BaCaSn (P4/nmm) by DFT-PBEsol => mean atomic volume 37.3 Å3/atom